Crystal & Symmetry & Method & Remark & Result \\
\hline
In8Al4P10SbAs & Cm & PET-OMat-S+D3(BJ) (machine-learned potential) & - & cell volume V 1174 Å³; number of formula units Z 2 \\
ScAgCuSi & F-43m & LAK & - & unit cell volume 259.9 Å³; number of formula units Z 4 \\
fluorite-type magnesium difluoride & - & PBE & - & conventional cell volume (12 atoms) 124.7 Å³ \\
In2Ba3O5Te & P4/mmm & PBEsol & - & unit-cell volume (Z = 1) 212.4 Å³ \\
Sc5Ge3 & P6_3/mcm & r2SCAN & - & unit cell volume (Z = 2) 321.9 Å³ \\
SnNa2OTe & Immm & optB86b-vdW & - & unit cell volume (Z = 4) 497.8 Å³ \\
Au2AgCuBa4O8 & I4/mmm & PBEsol & - & unit-cell volume (Z = 2) 549.4 Å³ \\
Ga8CuZn7Eu4 & I-42m & PBEsol & not the ground state & unit cell volume 736.3 Å³; number of formula units Z 2 \\
Pt4TiS3Se7 & P3m1 & rev-vdW-DF2 & - & conventional cell volume 304.2 Å³; number of formula units Z 1; volume per atom 20.28 Å³ \\
Al2Ni3 & Fdd2 & EAM (force field) & - & unit cell volume 457.2 Å³; number of atoms in the cell 40 \\
WZrO4 & I4_1/amd & r2SCAN & - & unit-cell volume (24 atoms) 249.7 Å³ \\
Ba2LaTaO6 & Pmm2 & PBEsol & - & unit cell volume (10 atoms) 177.0 Å³ \\
In2SbCl & R-3m & PBEsol & - & volume of the conventional unit cell (hexagonal axes, 12 atoms) 341.5 Å³; volume per atom 28.46 Å³ \\
Ru7IrNi2 & P3m1 & PET-OMat-S (machine-learned potential) & - & cell volume V 133.7 Å³; number of atoms in the cell 10 \\
BaGeTeO6 & P312 & r2SCANh & - & volume of the conventional unit cell (9 atoms) 131.0 Å³ \\
hexagonal perovskite Ru2Ba3LaO9 & - & MACE-MPA-0 (machine-learned potential) & - & unit cell volume (Z = 2) 474.7 Å³ \\